Compound & Space group & Method & Result \\
\hline
RhPtSn₄ & No. 123 & r2SCAN & electrons per atom (filled shells, Sn 5p) 2.5; band centre from the Fermi level (filled shells, Sn 5p) -3.86 eV \\
C₁₆H₂₄CaN₆O₁₀S₄ & No. 2 & r2SCAN+rVV10 & electrons per atom (filled shells, H 1s) 0.5; band centre from the valence band top (filled shells, H 1s) -6.86 eV; electrons per atom (filled shells, S 3p) 3.0; band centre from the valence band top (filled shells, S 3p) -2.68 eV \\
BaSO₃ & No. 11 & r2SCAN & electrons per atom (filled shells, Ba 5p) 6.0; band centre from the valence band top (filled shells, Ba 5p) -11.08 eV; electrons per atom (filled shells, S 3p) 2.1; band centre from the valence band top (filled shells, S 3p) -5.31 eV; electrons per atom (filled shells, O 2p) 5.0; band centre from the valence band top (filled shells, O 2p) -3.38 eV \\
C₈H₅BrO₄ & No. 2 & r2SCAN+rVV10 & electrons per atom (filled shells, Br 4p) 5.0; band centre from the valence band top (filled shells, Br 4p) -1.64 eV \\
Mn₈PoO₁₆ & No. 2 & r2SCAN+U & electrons per atom (filled shells, Mn 3d) 4.8; band centre from the Fermi level (filled shells, Mn 3d) -5.20 eV; electrons per atom (filled shells, Po 6p) 2.6; band centre from the Fermi level (filled shells, Po 6p) -2.44 eV; electrons per atom (filled shells, O 2p) 4.9; band centre from the Fermi level (filled shells, O 2p) -4.57 eV \\
LaZr₂Pd₉ & No. 123 & r2SCAN & electrons per atom (filled shells, Pd 4d) 9.3; band centre from the Fermi level (filled shells, Pd 4d) -3.37 eV \\
Bi₄O₅I₂ & No. 4 & r2SCAN & electrons per atom (filled shells, I 5p) 5.5; band centre from the valence band top (filled shells, I 5p) -0.96 eV \\
EuAg2SiS4 & I222 & r2SCAN & electrons per atom (filled shells, Ag 4d) 9.8; band centre from the valence band top (filled shells, Ag 4d) -4.72 eV; electrons per atom (filled shells, Eu 5d) 1.2; electrons per atom (filled shells, Eu 4f) 7.0; band centre from the valence band top (filled shells, Eu 4f) -0.06 eV; electrons per atom (filled shells, Si 3p) 2.2 \\
C₁₂H₁₅ClN₂O₅ & No. 2 & r2SCAN+rVV10 & electrons per atom (filled shells, C 2p) 2.7; band centre from the valence band top (filled shells, C 2p) -5.28 eV; electrons per atom (filled shells, H 1s) 0.5; band centre from the valence band top (filled shells, H 1s) -6.90 eV; electrons per atom (filled shells, O 2p) 4.9; band centre from the valence band top (filled shells, O 2p) -3.98 eV \\
Mg₈In₂Sn & No. 12 & r2SCAN & electrons per atom (filled shells, Sn 5p) 4.1; band centre from the Fermi level (filled shells, Sn 5p) -2.89 eV \\
Ca₂SiS₈O₂₈ & No. 14 & r2SCAN & electrons per atom (filled shells, Si 3p) 1.0; band centre from the valence band top (filled shells, Si 3p) -8.68 eV; electrons per atom (filled shells, S 3p) 1.3; band centre from the valence band top (filled shells, S 3p) -6.70 eV; electrons per atom (filled shells, O 2p) 4.8; band centre from the valence band top (filled shells, O 2p) -3.36 eV \\
Cd2CP2O6Cl2·5H2O & P-1 & r2SCAN+rVV10 & electrons per atom (filled shells, Cd 4d) 10; band centre from the valence band top (filled shells, Cd 4d) -5.76 eV; electrons per atom (filled shells, H 1s) 0.4; band centre from the valence band top (filled shells, H 1s) -6.81 eV; electrons per atom (filled shells, C 2p) 2.8; band centre from the valence band top (filled shells, C 2p) -4.88 eV \\
Na₂Cu₄S₃ & No. 12 & r2SCAN & electrons per atom (filled shells, Cu 3d) 9.8; band centre from the valence band top (filled shells, Cu 3d) -2.90 eV; electrons per atom (filled shells, S 3p) 5.1; band centre from the valence band top (filled shells, S 3p) -4.27 eV \\
PbPaF₆ & No. 225 & r2SCAN & electrons per atom (filled shells, Pa 5f) 1.7; band centre from the valence band top (filled shells, Pa 5f) -2.50 eV; electrons per atom (filled shells, F 2p) 5.5; band centre from the valence band top (filled shells, F 2p) -6.52 eV \\
KNaGa₂Br₈ & No. 148 & r2SCAN+rVV10 & electrons per atom (filled shells, K 3p) 6.0; band centre from the valence band top (filled shells, K 3p) -12.27 eV; electrons per atom (filled shells, Ga 4s) 0.9; band centre from the valence band top (filled shells, Ga 4s) -6.89 eV; electrons per atom (filled shells, Ga 4p) 1.6; electrons per atom (filled shells, Br 4p) 5.4 \\
Y₂Sc₆O & No. 139 & r2SCAN & electrons per atom (filled shells, Y 4d) 2.3; band centre from the Fermi level (filled shells, Y 4d) -0.84 eV; electrons per atom (filled shells, Sc 3d) 1.7; band centre from the Fermi level (filled shells, Sc 3d) -0.79 eV; electrons per atom (filled shells, O 2p) 5.0; band centre from the Fermi level (filled shells, O 2p) -6.26 eV \\
CuPS₃ & No. 148 & r2SCAN+rVV10 & electrons per atom (filled shells, Cu 3d) 9.5; band centre from the Fermi level (filled shells, Cu 3d) -2.65 eV; electrons per atom (filled shells, P 3p) 3.0; electrons per atom (filled shells, S 3p) 4.5; band centre from the Fermi level (filled shells, S 3p) -3.40 eV \\
CdUF₆ & No. 225 & r2SCAN+U & electrons per atom (filled shells, Cd 4d) 9.9; band centre from the valence band top (filled shells, Cd 4d) -7.61 eV; electrons per atom (filled shells, U 6d) 1.1; band centre from the valence band top (filled shells, U 6d) -5.42 eV; electrons per atom (filled shells, U 5f) 2.6; band centre from the valence band top (filled shells, U 5f) -1.20 eV \\
C₃₂H₃₀N₂O₈ & No. 1 & r2SCAN+rVV10 & electrons per atom (filled shells, N 2p) 2.7; band centre from the valence band top (filled shells, N 2p) -7.07 eV \\
La₄SiTe₃ & No. 13 & r2SCAN+rVV10 & electrons per atom (filled shells, La 5d) 2.1; electrons per atom (filled shells, La 4f) 0.2; band centre from the Fermi level (filled shells, La 4f) -2.11 eV; electrons per atom (filled shells, Si 3p) 3.0; band centre from the Fermi level (filled shells, Si 3p) -1.53 eV; electrons per atom (filled shells, Te 5s) 1.6 \\
Ti₄Sb & No. 74 & r2SCAN & electrons per atom (filled shells, Ti 3d) 3.0; band centre from the Fermi level (filled shells, Ti 3d) -1.30 eV; electrons per atom (filled shells, Sb 5s) 1.5; band centre from the Fermi level (filled shells, Sb 5s) -10.69 eV; electrons per atom (filled shells, Sb 5p) 3.8; band centre from the Fermi level (filled shells, Sb 5p) -4.22 eV \\
In2GaAlS4 & I-4 & r2SCAN+rVV10 & electrons per atom (filled shells, In 5s) 1.9; band centre from the valence band top (filled shells, In 5s) -2.98 eV; electrons per atom (filled shells, In 5p) 0.9; electrons per atom (filled shells, Ga 4s) 1.0; band centre from the valence band top (filled shells, Ga 4s) -8.56 eV; electrons per atom (filled shells, Ga 4p) 1.7 \\
robinsonite (Pb₄Sb₆S₁₃) & - & r2SCAN+rVV10 & electrons per atom (filled shells, S 3p) 4.6; band centre from the valence band top (filled shells, S 3p) -2.55 eV \\
Hf3Pd4Zn4 & Immm & r2SCAN & electrons per atom (filled shells, Hf 5d) 3.2; band centre from the Fermi level (filled shells, Hf 5d) -2.29 eV; electrons per atom (filled shells, Pd 4d) 9.3; band centre from the Fermi level (filled shells, Pd 4d) -3.54 eV; electrons per atom (filled shells, Zn 3d) 10; band centre from the Fermi level (filled shells, Zn 3d) -7.46 eV \\
Gd₂Rh₂Cd & No. 71 & r2SCAN & electrons per atom (filled shells, Gd 5d) 2.1; band centre from the Fermi level (filled shells, Gd 5d) -2.32 eV; electrons per atom (filled shells, Gd 4f) 7.1; band centre from the Fermi level (filled shells, Gd 4f) -5.29 eV; electrons per atom (filled shells, Rh 4d) 8.5; band centre from the Fermi level (filled shells, Rh 4d) -2.30 eV \\
KOCN & No. 160 & r2SCAN & electrons per atom (filled shells, K 3p) 6.0; band centre from the valence band top (filled shells, K 3p) -11.20 eV; electrons per atom (filled shells, C 2p) 1.9; band centre from the valence band top (filled shells, C 2p) -4.10 eV; electrons per atom (filled shells, O 2p) 4.7; band centre from the valence band top (filled shells, O 2p) -3.68 eV \\
Pd₂CuSn & No. 51 & r2SCAN & electrons per atom (filled shells, Sn 5p) 2.7; band centre from the Fermi level (filled shells, Sn 5p) -4.40 eV \\
YHfNi₂ & No. 123 & r2SCAN & electrons per atom (filled shells, Y 4d) 2.2; band centre from the Fermi level (filled shells, Y 4d) -2.04 eV; electrons per atom (filled shells, Hf 5d) 3.2; band centre from the Fermi level (filled shells, Hf 5d) -2.69 eV; electrons per atom (filled shells, Ni 3d) 8.8; band centre from the Fermi level (filled shells, Ni 3d) -2.08 eV \\
SrPdPt₂ & No. 166 & r2SCAN & electrons per atom (filled shells, Pd 4d) 9.4; band centre from the Fermi level (filled shells, Pd 4d) -2.66 eV; electrons per atom (filled shells, Pt 5d) 9.1; band centre from the Fermi level (filled shells, Pt 5d) -3.05 eV \\
MgTa₄Rh₅ & No. 123 & r2SCAN & electrons per atom (filled shells, Ta 5d) 3.8; band centre from the Fermi level (filled shells, Ta 5d) -2.82 eV; electrons per atom (filled shells, Rh 4d) 8.3; band centre from the Fermi level (filled shells, Rh 4d) -3.12 eV \\
La₂Rh₃IrGe₄ & No. 115 & r2SCAN & electrons per atom (filled shells, Ir 5d) 8.0; band centre from the Fermi level (filled shells, Ir 5d) -3.36 eV; electrons per atom (filled shells, Ge 4s) 1.3; band centre from the Fermi level (filled shells, Ge 4s) -9.52 eV; electrons per atom (filled shells, Ge 4p) 2.7; band centre from the Fermi level (filled shells, Ge 4p) -3.79 eV \\
LaYCo₃ & No. 63 & r2SCAN & electrons per atom (filled shells, La 5d) 2.4; band centre from the Fermi level (filled shells, La 5d) -2.38 eV; electrons per atom (filled shells, La 4f) 0.2; band centre from the Fermi level (filled shells, La 4f) -1.75 eV; electrons per atom (filled shells, Y 4d) 2.1; band centre from the Fermi level (filled shells, Y 4d) -1.83 eV \\